DFT results

We ran DFT-PBEsol on C1 Ge2 Pb2 Sn3 (space group R3m, #160) and found that its unit cell volume (hexagonal axes, Z = 3) is 685.8 Å³ and its volume per atom is 28.57 Å³.
When Bi2 Cl2 Ge1 Si1 (space group Pmm2, #25) is calculated with PBE+D3(BJ), the unit cell volume is 181.4 Å³ and the number of formula units Z is 1.
We ran DFT-PBEsol on Mg4Al (space group I4/m) and found that its unit cell volume is 210.8 Å³ and its number of atoms in the cell is 10.
When Ca1 Cu2 Mg1 P2 (space group P-3m1, #164) is calculated with optPBE-vdW, the unit cell volume is 102.8 Å³ and the number of formula units Z is 1.
When V11W2 (space group R-3m) is calculated with DFT-r2SCAN, the unit cell volume (hexagonal axes, Z = 3) is 542.1 Å³ and the volume per atom is 13.90 Å³.
When Ca3 O7 Zr2 (space group Cmcm, #63) is calculated with DFT-r2SCAN, the unit cell volume (Z = 4) is 655.2 Å³.
We ran PET-OMat-S (machine-learned potential) on Mo1 N2 Ti1 (space group Pmmn, #59) and found that its unit cell volume is 78.10 Å³ and its number of atoms in the cell is 8.
When B3 Dy2 Na3 O9 (space group C2, #5) is calculated with DFT-r2SCAN, the unit cell volume (34 atoms) is 374.3 Å³ and the volume per atom is 11.01 Å³.
We ran MS-B86bl on Co1 Ir1 W2 (space group I4/mmm, #139) and found that its unit cell volume is 110.8 Å³ and its number of atoms in the cell is 8.
When C1 N1 Ti2 (space group Pmmn, #59) is calculated with DFT-r2SCAN, the unit cell volume (8 atoms) is 78.35 Å³.
When ordered InGe1.5Si0.5S (space group P3m1, #156) is calculated with r2SCAN+rVV10, the unit cell volume is 194.2 Å³ and the number of atoms in the cell is 8.
When Sc4 Se1 Te3 (space group Cmmm, #65) is calculated with DFT-r2SCAN, the unit cell volume is 387.8 Å³ and the number of formula units Z is 2.
When O3 Sr1 Zr1 (space group P4mm, #99) is calculated with DFT-PBE, the unit cell volume is 73.14 Å³ and the number of atoms in the cell is 5.
When Cd2 Se3 Sn2 Te1 (space group P4/mmm, #123) is calculated with DFT (LDA), the unit cell volume is 198.9 Å³ and the number of formula units Z is 1.
When Cd1 Ni5 P3 (space group Cmcm, #63) is calculated with DFT-r2SCAN, the unit cell volume is 465.8 Å³ and the number of formula units Z is 4.
We ran DFT-r2SCAN on O1 Sn2 Sr2 Y2 (space group I4/mmm, #139) and found that its unit cell volume (Z = 2) is 394.7 Å³.
We ran DFT-PBE on C7 Cr2 Sc5 (space group Cmmm, #65) and found that its unit cell volume (28 atoms) is 329.6 Å³.
When Ca4 Cu1 Ni1 (space group C2/c, #15) is calculated with DFT-r2SCAN, the unit cell volume is 676.8 Å³ and the number of formula units Z is 4.
We ran DFT-PBEsol on Ba1 Br6 Cs2 Mn1 (space group P-3m1, #164) and found that its unit cell volume (Z = 1) is 395.9 Å³.
When Ba2 O6 Se1 Sr1 (space group Fm-3m, #225) is calculated with r2SCAN+D3(BJ)-ATM, the unit cell volume (40 atoms) is 583.5 Å³.
When wurtzite CdS (space group P63mc, #186) is calculated with DFT-PBE, the unit cell volume (Z = 2) is 104.2 Å³.
When Sr2Bi2S5 (space group Pnma) is calculated with r2SCAN+rVV10, the unit cell volume is 933.8 Å³ and the number of atoms in the cell is 36.
We ran PET-OMat-S (machine-learned potential) on As2 O6 Pb1 (space group P-31m, #162) and found that its unit cell volume (9 atoms) is 119.3 Å³.
We ran DFT-r2SCAN on Ir1 O3 Ru1 (space group R32, #155) and found that its unit cell volume (hexagonal axes, Z = 6) is 321.3 Å³.
We ran DFT-r2SCAN on C3 Nb1 Ta1 W2 (space group R3m, #160) and found that its unit cell volume (hexagonal axes) is 247.7 Å³ and its number of atoms in the cell is 21.
We ran r2SCAN+rVV10 on Br1 N3 Rb2 (space group P4/mbm, #127) and found that its unit cell volume (Z = 2) is 278.0 Å³.
When As1 Li3 (space group P63/mmc, #194) is calculated with PBEsol+D3, the unit cell volume (Z = 2) is 121.9 Å³.
We ran DFT-r2SCAN on Ba2Pt3In5 (space group Ibam) and found that its unit cell volume (Z = 4) is 1036 Å³ and its volume per atom is 25.90 Å³.
When ordered Cs0.5Na0.5BiTi2O6 (space group Amm2, #38) is calculated with DFT-r2SCAN, the unit cell volume (40 atoms) is 556.2 Å³.
When C4 Cl6 (space group R-3, #148) is calculated with r2SCAN+rVV10, the unit cell volume (hexagonal axes, 30 atoms) is 639.9 Å³ and the volume per atom is 21.33 Å³.
When ordered CdAlSi0.5Ge0.5O4F (space group C2, #5) is calculated with PET-OMAD-S (machine-learned potential), the unit cell volume is 350.8 Å³ and the number of atoms in the cell is 32.
When beta-Ga2Se3 (space group Cc, #9) is calculated with DFT-HSE06, the unit cell volume (20 atoms) is 508.8 Å³ and the volume per atom is 25.44 Å³.